{"formula": "Tl2Te3", "sg": "C2/c", "xc": "r2SCAN", "D_calc [g/cc]": 7.55, "energy relative to the most stable decomposition products [meV per atom]": -6, "cohesive energy per atom [eV atom⁻¹]": 2.43, "measured": "Tl2Te3 (monoclinic, Cc): density = 7.988 g/cm³ (X-ray density, X-ray diffraction)"}
{"formula": "TaReSb", "sg": "F-43m, No. 216", "xc": "PBE", "D_calc [g/cc]": 13.09, "energy relative to the most stable decomposition products [meV per atom]": 475, "cohesive energy per atom [eV atom⁻¹]": 6.02, "total DOS at the Fermi energy [per eV per atom]": 1.28}